Calculated properties

[PBE] magnesium niobate (MgNb₂O₆) (space group P4₂/mnm, #136): conventional cell volume = 209.8 Å³, number of formula units Z = 2
[r2SCAN] La₂CoSn (space group R3m, #160): cell volume V (hexagonal axes) = 306.0 Å³, number of atoms in the cell = 12
[r2SCAN] Nb2RhPd (space group P4/mmm): cell volume V = 63.32 Å³, number of formula units Z = 1
[PET-OMAD-S (machine-learned potential)] perovskite-type YRh₃B (space group Pm3̄m, #221): conventional cell volume = 71.26 Å³, number of formula units Z = 1